chromium diboride [R-3m] by rMS-RPBEl -> volume of the conventional unit cell (hexagonal axes) 140.9 Å³, number of atoms in the cell 18, volume per atom 7.830 Å³
aluminium niobate [F-43m] by MS2 -> unit cell volume 565.6 Å³, number of formula units Z 4
ordered Cd0.25Zn0.75O [Pmn21] by r²SCAN -> conventional cell volume (16 atoms) 204.6 Å³, volume per atom 12.79 Å³
SrCoTeO5 [C2/c] by SevenNet-l3i5 (machine-learned potential) -> unit-cell volume 457.7 Å³, number of atoms in the cell 32
In3Al2N2P3 [R3m] by PBEsol -> unit cell volume (hexagonal axes) 573.6 Å³, number of atoms in the cell 30
ilmenite sodium antimonate [R-3] by MACE-MPA-0+D3(BJ) (machine-learned potential) -> volume of the conventional unit cell (hexagonal axes) 386.7 Å³, number of formula units Z 6
ScB7N8 [Cm] by PET-MAD-S 1.6+D3(BJ) (machine-learned potential) -> volume of the conventional unit cell 299.8 Å³, number of formula units Z 2, volume per atom 9.370 Å³
Ta4V5B8 [I4/m] by r²SCAN -> cell volume (34 atoms) 353.6 Å³
Zn2SSe [P63mc] by Stillinger-Weber (force field) -> unit cell volume (8 atoms) 171.4 Å³
In3Ga3N4Sb2 [P3m1] by PET-MAD-S 1.6 (machine-learned potential) -> conventional cell volume 225.0 Å³, number of formula units Z 1
Mn4Ga4AlIn3 [Imm2] by r²SCAN (remark: not the ground state; doubtful) -> unit cell volume 450.3 Å³, number of atoms in the cell 24
RaNiCl6 [R-3m] by HSE06 -> volume of the conventional unit cell (hexagonal axes, 24 atoms) 625.5 Å³
B6NP5 [Pmm2] by r²SCAN -> unit cell volume 127.8 Å³, number of formula units Z 1
Cs2PbCdBrCl5 [Pmmm] by r²SCAN -> unit cell volume (Z = 1) 335.9 Å³
InAu2Sb [R-3m] by r²SCAN -> cell volume (hexagonal axes, Z = 3) 274.4 Å³
rubidium fluosilicate [Fm-3m] by r²SCAN -> unit-cell volume (Z = 4) 594.0 Å³